Computed values

At the r2SCAN+rVV10 shifted to the HSE06 gap level, TiHf2Se6 [#12] shows a theoretical energy difference ΔE (absorption onset minus band gap) of 0.14 eV, a direct absorption edge (α = 10 μm⁻¹) of 1.59 eV, an α at 589 nm (direct transitions only) of 19 per μm and an ideal solar conversion efficiency of a 0.5 micron thick PV cell without phonon-assisted absorption of 16.5 %.